When Rb4ZnO3 (C2/c) is calculated with DFT (PBE), the calculated density is 3.92 g/cm^3 and the crystal binding energy relative to isolated atoms is 2.86 eV atom⁻¹.
We ran r2SCAN meta-GGA on Sr4InGe3 (Pmm2) and found that its atomic volume is 30.7 Å3/atom.
When Na3GdBr6 (R-3) is calculated with r²SCAN+rVV10 (remark: the magnetic order is undecided), the total magnetic moment per atom is 0.70 μB/atom.
When Zr2Se3 (C2/m) is calculated with r2SCAN meta-GGA, the width of the photon-energy range with indefinite permittivity is 0.00 eV, the C*_ab is 8, the L* is 55, the redness (a*) is 8, the b* value is -3 and the lowest of the three principal plasma energies is 2.97 eV.
When normal spinel magnesium orthostannate (Fd-3m) is calculated with DD-r²SCANH with spin-orbit coupling, the DD-r2SCANH minimum direct gap minus fundamental gap is 0.00 eV.
When zinc silicate (I-42m) is calculated with r2SCAN meta-GGA, the high-frequency dielectric constant is 3.03, the min. optical phonon freq. (Γ point) is 144 cm-1 and the ω_max(Γ) with LO–TO splitting is 1000 cm-1.
We ran r2SCAN meta-GGA on LiLaTi2O6 (R3) and found that its formation energy is -3.31 eV atom⁻¹.
When zirconium disilicide(001) surface (Cmcm) (9.2 Å slab) is calculated with DFT (PBE), the average nearest-neighbor distance is 2.540 Å, the film thickness (nucleus to nucleus) is 7.605 Å and the shortest interatomic distance d_min is 2.371 Å.